First-principles data

Within r2SCAN meta-GGA, W3O5 [C2/m, #12] is found to have a conventional cell volume (32 atoms) of 418.9 Å³. Hf2N2S [P-3m1, #164] was studied in MS2, where its unit cell volume equals 69.97 Å³ and its number of formula units Z equals 1. Within r2SCAN meta-GGA, W2RuSi3 [P4mm, #99] is found to have a conventional cell volume (Z = 1) of 81.84 Å³. Within RPBE, linnaeite (tricobalt tetrasulfide) is found to have a unit-cell volume of 836.6 Å³, a number of atoms in the cell of 56 and a volume per atom of 14.94 Å³.